{"formula": "Co2Ga2Sn", "sg": "P-3m1", "case": "(0001) surface, 9.7 Å film", "xc": "DFT-LDA", "work function Φ [eV]": 4.90}
{"formula": "C3Mo2V2", "sg": "C2/m", "case": "(2 0 1)-oriented surface", "xc": "r2SCAN meta-GGA", "work function Φ [eV]": 4.01}
{"formula": "Al2TiZn", "sg": "P4/mmm", "case": "(1 1 1)-oriented surface", "xc": "r²SCAN+rVV10", "work function Φ [eV]": 4.62}
{"formula": "CoFe6", "sg": "R-3m", "case": "(11-20)-oriented surface", "xc": "r2SCAN meta-GGA", "work function Φ [eV]": 4.92}
{"formula": "Ge4STh5", "sg": "I4/m", "case": "(1 0 0)-oriented surface", "xc": "r2SCAN meta-GGA", "work function Φ [eV]": 3.36}
{"formula": "Fe2Ge4Ho3", "sg": "C2/m", "case": "(2 0 -1)-oriented surface", "xc": "r2SCAN meta-GGA", "work function Φ [eV]": 3.36}
{"formula": "NbS10Sn2Ti2", "sg": "C2/m", "case": "2D slab, 1 layer thick", "xc": "rVV10", "work function Φ [eV]": 5.96}
{"formula": "Al4CoRu3", "sg": "I4/mmm", "case": "(1 0 0)-oriented surface, film 6.2 angstroms in thickness", "xc": "PBEsol+SOC", "work function Φ [eV]": 4.86}